Computed values

Compound; Space group; Case; Functional; Remark; Result
C10H14Cl2N8O3; P-1; -; r2SCAN+rVV10; -; me* 4.90 mₑ
VZrS2Se2; P-3m1; 3 GPa; revTPSS; -; calculated electronic band gap 0.00 eV
Ba6Tc2N6O; R-3; -; PET-OMat-S (machine-learned potential); -; lowest zone-center optical phonon frequency (negative if imaginary) 44.65 cm^-1
YSc2Sn; Cmcm; -; r2SCAN meta-GGA; -; B0 65 GPa
C9H10O4; P1; -; r2SCAN+rVV10; -; "shear modulus μ 7.3 GPa; Young's modulus of elasticity 19.4 GPa; Poisson's ratio σ 0.33; density ρ 1.54 g/cm^3; K 15.0 GPa; universal anisotropy index A^U 11"
ZnGaAlSe4; I-4; holes; r2SCAN+SOC; -; "Seebeck coefficient α for a doping density of 1e+18/cm³ at 900 K 736 μV/K; Seebeck coefficient α for a doping density of 1e+19/cm³ at 900 K 538 μV/K; Seebeck coefficient α for a doping density of 1e+20/cm³ at 900 K 342 μV/K; Seebeck coefficient α for a doping density of 1e+21/cm³ at 900 K 168 μV/K"
Ti3Mn2Pt; P4/mmm; -; r2SCAN meta-GGA; -; "volume-specific absorption cross-section σ_abs/V of a small sphere in H₂O (400–700 nm) 8.4 μm²/μm³; volume-specific absorption cross-section σ_abs/V of a small sphere in H₂O (700–1350 nm) 3.2 μm²/μm³"
Ir5Pt; Cmmm; -; SevenNet-0 (machine-learned potential); -; B0 307 GPa
MgB12C2; Imma; C vacancy, in the growth limit that most favours this defect; r2SCAN with HSE06 band edges; further charges may be stable; formation energy for EF in the middle of the band gap 3.23 eV
Bi2GeO5; Cmc2_1; +1% (001) biaxial strain; GGA-PBEsol; -; "total energy per atom referenced to zero strain 1.626 meV per atom; half-trace of the in-plane stress tensor (compression negative) 1.774 GPa"
CaCuAs; P6_3/mmc; Mg substituting for Cu, in the growth limit that most favours this defect; r2SCAN with HSE06 band edges; -; formation energy for EF in the middle of the band gap 1.53 eV
FeCr(PO4)2; R3; -; HSE06 hybrid DFT; -; "maximum magnitude of the atomic-sphere moment μ(Fe) 4.02 μ_B; maximum magnitude of the atomic-sphere moment μ(Cr) 2.54 μ_B"